compound & symmetry & system & method & result \\
\hline
Ti$_3$Co$_3$RuAl & C222$_1$, No. 20 & +6.75% shear deformation between [100] and [010] & PBEsol+DMFT & electronic heat capacity coefficient γ 26.792 mJ/(mol K²) \\
CrB-type HfNi & - & - & r2SCAN+DMFT at 600 K with a fixed double counting & magnetic ions' share of the states at the poorer edge of the gap by DMFT, taken as 0 if there is no gap or a wide band sets it 0.00 %; electronic heat capacity coefficient by DMFT 2.46 mJ/(mol K²) \\
BaCo2Si2 & - & (101) film, about 11 Å thick (on the ordered crystal's own axes) & PBEsol+DMFT & electronic heat capacity coefficient γ 7.620 mJ/(mol K²) \\
La4PdGe & Pmmn & - & r²SCAN & energy above hull 104 meV/atom; cohesive energy 4.52 eV/atom; states at Fermi level 0.95 per eV per atom; unenhanced Sommerfeld coefficient 13.44 mJ/(mol K²); density 7.23 g/cm³ \\
Pd$_{13}$Ga$_5$:Pt (3 Pt_Pd per 26 Pd sites) & - & - & r²SCAN & volume change on forming from the elements -9.05 %; heat of formation -0.5665 eV/atom; energy above competing phases -0.0042 eV/atom \\
Sr2NbWN5 & Cmc21 & - & r²SCAN & vibrational entropy (50 K) 18.0 J/(mol K); vibrational entropy (100 K) 58.5 J/(mol K); vibrational entropy (200 K) 135.9 J/(mol K); vibrational entropy (298 K) 198.9 J/(mol K); vibrational entropy (600 K) 332.1 J/(mol K); vibrational entropy (1000 K) 441.0 J/(mol K) \\
TiSnTaSe$_6$ & P3m1, No. 156 & - & PBEsol+DMFT & electronic heat capacity coefficient γ 8.361 mJ/(mol K²) \\
Pd2InHf & Cmmm & - & PBEsol+DMFT & electronic heat capacity coefficient γ 5.724 mJ/(mol K²) \\